Simulation summary

| Compound | Functional | Valence offset (film less substrate) [eV] | Conduction offset (film less substrate) [eV] |
|---|---|---|---|
| Pnma Cs2S(100) on Fd-3m Ca2Ta2O7(100) | r2SCAN+rVV10 with HSE06 band edges | 1.28 | 0.789 |